| Crystal | Symmetry | Theory | Result |
|---|---|---|---|
| V6WCr | Cmmm | DFT (r2SCAN) | volume of the unit cell 215.0 Å³; number of formula units Z 2 |
| AlCoTi | I4mm, No. 107 | HISS | volume of the unit cell 78.79 Å³; number of formula units Z 2; volume per atom 13.13 Å³ |
| NbTaTe4 | P1, No. 1 | r2SCAN+rVV10 | volume of the unit cell 479.5 Å³; number of formula units Z 3 |
| TiCdCu2S2Se2 | Fmm2, No. 42 | DFT (r2SCAN) | volume of the unit cell 691.4 Å³; number of formula units Z 4 |
| K4MgF6 | R-3c | r2SCAN+rVV10 | volume of the unit cell (hexagonal axes, Z = 6) 1056 Å³ |
| GaAuTe2 | P3m1, No. 156 | DFT (PBE) | volume of the unit cell 128.7 Å³; number of formula units Z 1 |
| La6PdCl11 | C2/m | r2SCAN+rVV10 | volume of the unit cell 1002 Å³; number of formula units Z 2 |
| Ge4Te9 | Pca21 | r2SCAN+rVV10 | volume of the unit cell 1862 Å³; number of formula units Z 4 |
| SnCaLa2O6 | R-3, No. 148 | DFT (PBE) | volume of the unit cell (hexagonal axes) 450.1 Å³; number of formula units Z 3 |
| LuTi2B6 | R-3m | DFT (r2SCAN) | volume of the unit cell (hexagonal axes, 27 atoms) 252.4 Å³ |
| CsLi3Pt8Al16 | R-3m | DFT (r2SCAN) | volume of the unit cell (hexagonal axes) 1447 Å³; number of atoms in the cell 84 |
| Ga4Ti6N | C222_1, No. 20 | DFT (r2SCAN) | volume of the unit cell 643.3 Å³; number of atoms in the cell 44 |
| ZrSi | Fm-3m, No. 225 | r2SCAN-L | volume of the unit cell 157.8 Å³; number of formula units Z 4 |
| CaPd2P2 | I4/mmm | DFT (PBE) | volume of the unit cell (10 atoms) 169.5 Å³ |
| TiZrPb2O6 | P4mm, No. 99 | rev-vdW-DF2 | volume of the unit cell (10 atoms) 139.2 Å³; volume per atom 13.92 Å³ |
| Al2Ba | Fd-3m, No. 227 | DFT (r2SCAN) | volume of the unit cell (Z = 8) 615.1 Å³ |
| VLiF4 | P2_1/c, No. 14 | DFT (r2SCAN) | volume of the unit cell (12 atoms) 129.8 Å³; volume per atom 10.82 Å³ |
| Ge2As2Se5 | P-3m1, No. 164 | optB86b-vdW | volume of the unit cell (Z = 1) 204.5 Å³ |
| AlBP2 | P3m1, No. 156 | SevenNet-l3i5 (machine-learned potential) | volume of the unit cell 63.00 Å³; number of formula units Z 1 |
| Zn2CrTa2O8 | C2/c | r2SCAN+U | volume of the unit cell 593.3 Å³; number of formula units Z 4; volume per atom 11.41 Å³ |
| Ru2Mo | P6_3/mmc, No. 194 | DFT (PBEsol) | volume of the unit cell (Z = 2) 83.88 Å³ |
| ZnNaCsH4 | P2_1/m, No. 11 | DFT (r2SCAN) | volume of the unit cell 238.1 Å³; number of formula units Z 2 |
| Sn2Mn3S2 | R-3m, No. 166 | SevenNet-l3i5 (machine-learned potential) | volume of the unit cell (hexagonal axes) 354.0 Å³; number of atoms in the cell 21 |
| Cu2GaAl2 | P-3m1 | DFT (r2SCAN) | volume of the unit cell (Z = 1) 73.10 Å³ |
| D03 Fe3Co | Fm-3m | DFT (r2SCAN) | volume of the unit cell (Z = 4) 182.4 Å³ |
| LaBaSbO5 | P2_12_12_1, No. 19 | DFT (r2SCAN) | volume of the unit cell (32 atoms) 484.8 Å³ |
| 2H-WS2 | P63/mmc | rev-vdW-DF2 | volume of the unit cell 107.9 Å³; number of formula units Z 2; volume per atom 17.98 Å³ |
| Mg2CdO3 | P-3m1 | DFT (r2SCAN) | volume of the unit cell (Z = 1) 63.00 Å³; volume per atom 10.50 Å³ |
| Na2Rb2P2Se6 | C2/m, No. 12 | r2SCAN+rVV10 | volume of the unit cell (24 atoms) 716.6 Å³; volume per atom 29.86 Å³ |
| Ba3SiS5 | Pnma, No. 62 | r2SCAN+rVV10 | volume of the unit cell 967.0 Å³; number of formula units Z 4 |
| CaNi2Sb2 | C2/m | DFT (PBEsol) | volume of the unit cell (Z = 2) 197.9 Å³ |
| Sn2La6TeSe3 | C2/m, No. 12 | r2SCAN+rVV10 | volume of the unit cell 758.9 Å³; number of formula units Z 2 |